crystal, space group, case, functional, remark, result
triclinic BaSi7P10, P1, "H in an interstitial position, Δμ at the growth limit of lowest defect ΔH_f", r²SCAN with HSE06 band edges, further charges may be stable, "formation energy (charge +1, Fermi level at VBM) -0.07 eV; formation energy (charge -1, Fermi level at VBM) 2.62 eV"
La2O2Se, P-3m1, "interstitial La, in the growth that favours it most", r²SCAN with HSE06 band edges, further charges may be stable, "formation energy (charge +3, Fermi level at VBM) -2.42 eV"
orthorhombic CaZrO3, Pnma, "Ca vacancy, in the growth that favours it most", r²SCAN with HSE06 band edges, further charges may be stable, "formation energy (charge +4, Fermi level at VBM) 0.57 eV; formation energy (charge +3, Fermi level at VBM) 0.58 eV; formation energy (charge +2, Fermi level at VBM) 1.36 eV; formation energy (charge +1, Fermi level at VBM) 2.82 eV; formation energy (charge 0, Fermi level at VBM) 4.01 eV; formation energy (charge -2, Fermi level at VBM) 6.23 eV"
AgGaSiSe4, I-4, "Mg on Ga's site, in the growth that favours it most", r²SCAN+rVV10 with HSE06 band edges, -, "formation energy (charge 0, Fermi level at VBM) 1.18 eV; formation energy (charge -1, Fermi level at VBM) 1.32 eV"
monoclinic ordered In0.25Ga0.75N, Cm, "substitutional Mg on the Ga site, Wyckoff 2a, (x, y, z) = (0.75, 0, 0.09), μ_i fixed by the compound's decomposition products", r²SCAN with HSE06 band edges, -, "formation energy (charge 0, Fermi level at VBM) 1.61 eV; formation energy (charge -1, Fermi level at VBM) 1.68 eV"
tetragonal AgCuZnSnSe4, I-4, "substitutional Mg on the Cu site, Δμ at the growth limit of lowest defect ΔH_f", r²SCAN+rVV10 with HSE06 band edges, -, "formation energy (charge +1, Fermi level at VBM) -0.13 eV; formation energy (charge 0, Fermi level at VBM) 0.65 eV"
anti-K2NiF4-type Ca4Sb2O, -, "substitutional Li on the Ca site, 4c position, (x, y, z) = (0, 0.5, 0), growth chemical potentials minimizing the defect's E_form", r²SCAN+rVV10 with HSE06 band edges, -, "formation energy (charge 0, Fermi level at VBM) 0.82 eV; formation energy (charge -1, Fermi level at VBM) 0.83 eV"
Ag2ZnSiS4, Pc, "P on Si's site, in the growth that favours it most", r²SCAN with HSE06 band edges, further charges may be stable, "formation energy (charge +1, Fermi level at VBM) -0.61 eV; formation energy (charge 0, Fermi level at VBM) 1.57 eV; formation energy (charge -1, Fermi level at VBM) 3.72 eV"
triclinic ordered In0.25Ga1.75O3, P-1, "In on the Ga site, 2i, frac. coords. 0.28 0.04 0.04, growth conditions minimizing the defect's E_form", r²SCAN with HSE06 band edges, -, "formation energy (charge 0, Fermi level at VBM) 0.30 eV"
monoclinic CsTeSe3, P21/c, "Te vacancy, Δμ at the growth limit of lowest defect ΔH_f", r²SCAN+rVV10 with HSE06 band edges, "further charges may be stable; From another starting structure this defect rearranged the whole cell, so a lower form exists, its energies are upper limits, and its levels may be wrong", "formation energy (charge +2, Fermi level at VBM) 1.29 eV; formation energy (charge +1, Fermi level at VBM) 0.94 eV; formation energy (charge 0, Fermi level at VBM) 0.60 eV; formation energy (charge -2, Fermi level at VBM) 1.79 eV"
orthorhombic La2Zn2O5, Pnma, "substitutional Mg on the La site, Δμ at the growth limit of lowest defect ΔH_f", r²SCAN with HSE06 band edges, -, "formation energy (charge 0, Fermi level at VBM) 1.86 eV; formation energy (charge -1, Fermi level at VBM) 1.88 eV"
orthorhombic SbP5O14, Pnma, "substitutional F on the O site, 4c position, (x, y, z) = (0.47, 0.25, 0.17), growth chemical potentials minimizing the defect's E_form", r²SCAN with HSE06 band edges, further charges may be stable, "formation energy (charge +1, Fermi level at VBM) -2.72 eV; formation energy (charge 0, Fermi level at VBM) 2.02 eV; formation energy (charge -1, Fermi level at VBM) 4.86 eV"
monoclinic ordered Sc0.125Ga0.875N, Cm, "substitutional Eu on the Sc site, Δμ at the growth limit of lowest defect ΔH_f", r²SCAN with HSE06 band edges, -, "formation energy (charge -1, Fermi level at VBM) 4.12 eV"
monoclinic tritin octafluoride, P21/c, "F vacancy, Wyck. 4e, frac. coords 0.27 0.69 0.46, defect's lowest-energy growth limit", r²SCAN+rVV10 with HSE06 band edges, further charges may be stable, "formation energy (charge +1, Fermi level at VBM) -0.82 eV; formation energy (charge 0, Fermi level at VBM) 1.24 eV; formation energy (charge -1, Fermi level at VBM) 3.11 eV"
tetragonal SrCa2BiN, P4/mmm, "H in an interstitial position, Δμ at the growth limit of lowest defect ΔH_f", r²SCAN+rVV10 with HSE06 band edges, further charges may be stable, "formation energy (charge +1, Fermi level at VBM) -0.02 eV; formation energy (charge -1, Fermi level at VBM) 1.49 eV"
YPSe3S, P-1, "F on S's site, in the growth that favours it most", r²SCAN+rVV10 with HSE06 band edges, -, "formation energy (charge +1, Fermi level at VBM) 0.76 eV; formation energy (charge 0, Fermi level at VBM) 1.40 eV; formation energy (charge -1, Fermi level at VBM) 2.58 eV"
antiperovskite Mg3BiN, -, "substitutional O on the Bi site, Δμ at the growth limit of lowest defect ΔH_f", r²SCAN with HSE06 band edges, -, "formation energy (charge 0, Fermi level at VBM) 2.80 eV; formation energy (charge -1, Fermi level at VBM) 4.14 eV"
BiInS3, Pnma, "F on S's site, site 4c at 0.5 0.25 0.12, in the growth that favours it most", r²SCAN+rVV10 with HSE06 band edges, -, "formation energy (charge +1, Fermi level at VBM) -1.25 eV; formation energy (charge 0, Fermi level at VBM) 0.92 eV"
KLaS2, R-3m, "interstitial H, in the growth that favours it most", r²SCAN+rVV10 with HSE06 band edges, -, "formation energy (charge +1, Fermi level at VBM) -0.32 eV; formation energy (charge -1, Fermi level at VBM) 4.04 eV"
tetragonal ordered Sn0.5Ge0.5O2, I41md, "substitutional Cl on the O site, Wyckoff site 8b, x = 0, y = 0.19, z = 0.73, growth conditions minimizing the defect formation energy", r²SCAN with HSE06 band edges, further charges may be stable, "formation energy (charge 0, Fermi level at VBM) 3.00 eV"
Ba3Sn2O7, I4/mmm, "Sn on Ba's site, site 4e at 0 0 0.19, in the growth that favours it most", r²SCAN with HSE06 band edges, further charges may be stable, "formation energy (charge +2, Fermi level at VBM) -2.27 eV; formation energy (charge 0, Fermi level at VBM) 1.76 eV"
LiSbF6, R-3, "interstitial F, in the growth that favours it most", r²SCAN with HSE06 band edges, -, "formation energy (charge 0, Fermi level at VBM) 2.60 eV; formation energy (charge -1, Fermi level at VBM) 6.17 eV"
Mg2ZnSe2S, Cmc21, "Al on Mg's site, in the growth that favours it most", r²SCAN with HSE06 band edges, -, "formation energy (charge +1, Fermi level at VBM) -2.07 eV; formation energy (charge -1, Fermi level at VBM) 4.83 eV"
monoclinic ZnAu2F8, P21/c, "H in an interstitial position, Δμ at the growth limit of lowest defect ΔH_f", r²SCAN with HSE06 band edges, -, "formation energy (charge +1, Fermi level at VBM) -1.00 eV; formation energy (charge 0, Fermi level at VBM) 1.04 eV; formation energy (charge -1, Fermi level at VBM) 4.71 eV"